| Crystal | Symmetry | System | Method | Remark | Result |
|---|---|---|---|---|---|
| BiKP2Se6 | P2_1, #4 | - | r2SCAN+rVV10 | - | rms displacement along one axis at 0 K (K) 0.069 Å; rms displacement along one axis at 0 K (Bi) 0.043 Å; rms displacement along one axis at 0 K (P) 0.048 Å; rms displacement along one axis at 0 K (Se) 0.049 Å |
| Cu3AsSe3S | Cm | - | r²SCAN | - | rms displacement along one axis at 0 K (Cu) 0.052 Å; rms displacement along one axis at 0 K (As) 0.042 Å; rms displacement along one axis at 0 K (Se) 0.044 Å; rms displacement along one axis at 0 K (S) 0.052 Å |
| AcCoH6 | R-3m, #166 | - | r²SCAN | - | mean electron effective mass 0.69 m_e |
| As4Ba2PaPm | P2/m, #10 | - | r2SCAN+rVV10 shifted to the HSE06 gap | - | refractive index at long wavelengths 3.63; electronic permittivity 13.2; refractive index at 589 nm 3.39; birefringence at long wavelengths 0.233; birefringence at 589 nm 0.267; onset of direct absorption at 1 per μm 0.64 eV |
| AgGa14Mg | P4/mmm, #123 | - | r²SCAN | - | interband ε2 (0.5 eV) 256; interband ε2 (0.75 eV) 182; interband ε2 (1 eV) 119; interband ε2 (1.25 eV) 79; interband ε2 (1.5 eV) 45; interband ε2 (2 eV) 19 |
| GaMg2P2Ru5 | P4/mbm, #127 | - | r²SCAN | - | states at the Fermi level per eV per atom of its element (Ru 4d) 0.92; states at the Fermi level per eV per atom of its element (Ga 4s) 0.016; states at the Fermi level per eV per atom of its element (Ga 4p) 0.14; states at the Fermi level per eV per atom of its element (P 3p) 0.091 |
| C2/m Pt3Si(10-1) on P21/c La2Si2O7(011) | - | - | r2SCAN+rVV10 with HSE06 band edges | this method failed a lab check: a barrier's change between two metals on one substrate | electron barrier 4.28 eV; hole barrier 2.66 eV |
| MgMo6S8 | R-3 | - | r²SCAN | - | mean Bader basin volume (Mg) 7.3 Å³; mean Bader basin volume (Mo) 13.1 Å³; mean Bader basin volume (S) 23.5 Å³ |
| Cu3In2Te2 | R-3m, #166 | - | r²SCAN | - | formation energy -0.02 eV/atom |
| alpha'-Sr2SiO4 | Pnma | holes | r2SCAN + spin-orbit coupling | - | highest power factor over relaxation time (300 K) 13 ×10¹⁰ W/(m K² s) |
| Ga2N4Sr3 | C2/c, #15 | electrons in the conduction band | HSE06 + spin-orbit coupling | - | highest power factor over relaxation time (with a coefficient of at least 100 microvolt per K, 900 K) 10 ×10¹⁰ W/(m K² s) |
| Al2GaPSb2 | P3m1, #156 | - | LDA | - | volume 25.4 Å³/atom |
| CuHf3Rh2 | P4/mmm, #123 | - | r²SCAN | - | bulk modulus 172 GPa |
| Cu2RhSSe2 | C2/m, #12 | - | r²SCAN | - | mean interband ε2 from 800 to 2500 nm 20 |
| potassium trifluoroferrate(II) (KFeF3) | Cmmm, #65 | - | r2SCAN+U | - | energy above hull 0.0 meV/atom; density 3.61 g/cm³ |
| In4SSe3 | P6_3mc, #186 | - | HSE06 | - | computed band gap 1.28 eV |
| CoRuSi2Sr2 | P-4m2, #115 | - | r2SCAN+rVV10 | - | bulk modulus 38 GPa |
| CeLi2Rb2Se4 | C2/m, #12 | - | r2SCAN+rVV10 shifted to the HSE06 gap | - | refractive index at long wavelengths 2.27; electronic permittivity 5.14; refractive index at 589 nm 2.62; birefringence at long wavelengths 0.155; birefringence at 589 nm 0.394; onset of direct absorption at 1 per μm 2.20 eV |
| Br3FeLi | Ama2, #40 | - | r2SCAN+U+rVV10 shifted to the HSE06 gap | - | onset of direct absorption at 1 per μm 3.91 eV; computed onset above band gap 0.10 eV; onset of direct absorption at 10 per μm 4.49 eV; direct absorption at 589 nm 0.00 per μm; efficiency of an ideal solar cell 0.5 μm thick by direct absorption 0.1 % |
| Mg4Pt5Zn | P4/mmm, #123 | - | r²SCAN | - | plasma frequency 6.86 eV; rms Fermi velocity 11.7 ×10⁵ m/s; resistivity times mean free path 13.1 ×10⁻¹⁶ Ω m²; lowest plasma frequency 6.70 eV; highest plasma frequency 6.94 eV; resistivity times mean free path along best axis 13.0 ×10⁻¹⁶ Ω m² |
| Pb4Pt2Sb2O13 | Imm2 | - | r²SCAN | - | energy above hull 0.0 meV/atom; cohesive energy 4.32 eV/atom; density 9.64 g/cm³; formation energy with spin-orbit coupling -1.195 eV/atom |
| hexagonal ZrNi3 (10-10) deposited on orthorhombic Bi2TeO6 (110) | - | - | r2SCAN+rVV10 | this method failed a lab check: work of separation | work of separation 4.09 J/m² |
| Zr3Co2Rh | P4/mmm | - | r²SCAN | - | permittivity at 633 nm (ε1) 4.0; permittivity at 633 nm (ε2) 17 |
| CrW3 | Fm-3m, #225 | - | r²SCAN | - | wavelength (dip in reflectance) 630 nm; reflectance (dip in reflectance) 54 % |
| amorphous SiN1.333 | - | S_N, mean value for the sites sampled | HSE06 | this method missed its lab check in oxides; a learned potential made the glass; only 2 of 6 sites gave a value | vertical level above valence band (charge +2 to +1) 1.33 eV; vertical level below conduction band (charge +2 to +1) 2.83 eV; vertical level above valence band (charge -1 to 0) 1.55 eV; vertical level below conduction band (charge -1 to 0) 2.46 eV |
| GeN4SiZn2 | I-4, #82 | Li_Zn, 2c position, (x, y, z) = (0, 0.5, 0.25) | r2SCAN with HSE06 band edges | further charges may be stable | unpaired electrons (charge 0) 1; unpaired electrons (charge -1) 0.00 |
| sodium astatide (NaAt) | Fm-3m, #225 | - | r2SCAN+rVV10 | - | mean electron effective mass 0.21 m_e |
| CaMg3SiN4 | I41/a | - | r²SCAN | - | static dielectric constant 14.2 |
| CHfN3Ta3 | Pm-3m, #221 | - | HSE03 | - | volume 10.9 Å³/atom |
| HfP6Sr3Th2 | C2/m, #12 | - | r2SCAN+rVV10 | - | electron mass (at 12° from [10−1]) 0.30 m_e; electron mass (across that direction) 0.25 m_e |
| strontium selenite (SrSeO3) | P2_1/m, #11 | Li_Sr | r2SCAN with HSE06 band edges | further charges may be stable | transition level above valence band (0/-1) 1.28 eV; transition level below conduction band (0/-1) 3.87 eV |
| Cu3O6V | Cmc2_1, #36 | - | r2SCAN and HSE06 | - | electronic permittivity 4.81; ionic permittivity 6.49; refractive index 2.19; birefringence 0.497; reflectance below the gap 0.140; electronic polarisability 16.6 Å³ per formula unit |